DFT results

ZnSb₂O₄ [P4₂/mbc, no. 135] | r²SCAN | formation energy per atom: -1.48 eV per atom
ScMoO2 [R-3m], (11-20) surface, 7.6 Å film | HSE (remark: doubtful: a missing or small moment may come from starting with too little spin, or none) | electronic density of states near the Fermi level (within about 0.2 eV): 0.150 states/eV per atom